Simulation summary

r2SCAN+rVV10 predicts that a film of Ag₂BaSnS₄(010) on Ag₃AsS₄(010) has a work of separation of 0.356 J m⁻², a shortest film–substrate distance of 2.64 angstrom and an interface dipole (ID) of -0.0239 eV. r2SCAN+rVV10 predicts that a film of HoTe(100) on CuSe₂(101), fit 4 has a work of separation of 2.16 J m⁻², a shortest film–substrate distance of 2.66 angstrom and a contact potential difference of -1.73 eV. r2SCAN+rVV10 predicts that a film of RbTbS₂(101̄4) on SiO₂(100) [I4̄2d] has a work of separation of 0.607 J m⁻², a shortest film–substrate distance of 2.13 angstrom and an interface dipole (ID) of -2.17 eV. r2SCAN+rVV10 predicts that a film of MoN(101̄1) on Ta(110) has a work of separation of 4.91 J m⁻², a shortest film–substrate distance of 1.98 angstrom and a contact potential difference of -1.01 eV.